Computed values

S$_{\mathrm{Se}}$ (site 3 of 3) in WSe$_6$ICl$_6$ in P$\bar{1}$ (substituted fraction x = 1/12) was studied in HISS, where its electronic density of states near the Fermi level (within about 0.4 eV) equals 0.205 states/eV per atom.
Sc2NiPdGa4 in Amm2 was studied in DFT-r2SCAN, where its 44 component of the elastic stiffness tensor in Voigt notation equals 43.9 GPa, its 55 component of the elastic stiffness tensor in Voigt notation equals 76.4 GPa and its 66 component of the elastic stiffness tensor in Voigt notation equals 97.0 GPa.
Sr$_2$Zn$_4$Ga$_3$Ge in P$\bar{4}$m2 was studied in DFT-r2SCAN, where its intensity reflection coefficient at 450 nm equals 52 %, its intensity reflection coefficient at 550 nm equals 54 %, its intensity reflection coefficient at 633 nm equals 49 % and its intensity reflection coefficient at 650 nm equals 50 %.
Li8SiO6 in P63cm was studied in DFT-r2SCAN, where its Fröhlich polaron constant α of conduction electrons equals 2.40, its E$_b$ (electron polaron) equals 214 meV, its e⁻ polaron eff. mass equals 1.0 m_0 and its effective LO phonon energy ħω_LO equals 86 meV.
MgZr4Pd5 in P4/mmm was studied in DFT-r2SCAN, where its unscreened Drude plasma energy equals 5.23 eV, its lowest principal unscreened plasma frequency equals 4.37 eV, its lowest bulk plasmon energy equals 11.46 eV, its plasmonic FOM (−Re ε/Im ε) at 633 nm equals 0.96, its solar absorptivity of the opaque material equals 34 % and its light transmittance τ$_v$ of a 10 nm layer equals 48 %.
Within DFT-r2SCAN, Mg2Pt3In2 in R-3m is found to have an interband ε$_2$ at 0.5 eV of 37, an interband ε$_2$ at 0.75 eV of 31, an interband ε$_2$ at 1 eV of 25, an interband ε$_2$ at 1.25 eV of 35, an interband ε$_2$ at 1.5 eV of 29 and an interband ε$_2$ at 2 eV of 16.
Pbca ZnAs(010) on P-4m2 InGaSb2(100) [zincblende (110)] was studied in r2SCAN+rVV10, where its W$_{sep}$ equals 0.73 J/m^2, its shortest interatomic distance across the interface equals 2.40 angstrom and its interface dipole potential equals -0.07 eV.
AuCr(SO$_4$)$_2$ in C2/m was studied in r2SCAN+U, where its energy above hull (E$_{hull}$) equals 63 meV/atom, its ρ equals 4.31 g/cm³ and its formation energy with SOC equals -1.456 eV/atom.